According to r2SCAN+rVV10, Ba$_2$CaCl$_6$ (No. 71) has an electron effective mass along [010] of 0.83 m_e, an electron effective mass along a of 1.3 m_e and a c-axis electron effective mass of 2.4 m_e.
According to HSE12, a neutral Pd vacancy in V6PdAl (Pm-3) (32-atom cell) has a density of states within about 0.4 eV of the Fermi energy of 0.822 states/eV per atom.
According to hybrid DFT (HSE06), CaPu$_2$Br$_6$ (No. 12) has a theoretical bandgap of 1.22 eV.
According to optB88-vdW, GaSc2N3 (Cmcm) (Cmcm order with 22% unlike pairs) (remark: doubtful: it includes the strain energy of another functional's geometry) has an energy relative to the ordered Amm2 structure of -20.97 meV atom⁻¹.
According to DFT (r2SCAN), a neutral Hf vacancy in HfFeSi (Pnma) (Hf-rich) has a formation energy without structural relaxation of 4.29 eV and a change in total magnetic moment of 2.1 Bohr magnetons.
At the DFT (r2SCAN) level, SrGaTaO5 (C2/c) shows a theoretical smallest direct band-gap energy E$_g$,dir of 4.23 eV and a theoretical band gap including spin-orbit coupling of 4.12 eV.
At the DD-RSH-CAM level, F at the S position (F$_\text{S}$) in HfS$_2$ (No. 166) shows an ε(+1/0) − E$_v$ of 2.01 eV and a donor ionization energy (+1/0) of 0.02 eV.
According to DFT (r2SCAN), InAl$_2$N$_3$ (No. 9) has a centre of the most intense infrared absorption band of 606 cm-1, an integrated molar absorption coefficient of the strongest IR band of 1281 km/mol, an infrared intensity sum of 6005 km/mol and a maximum polar-mode LO frequency ω$_{LO}$ of 834 cm-1.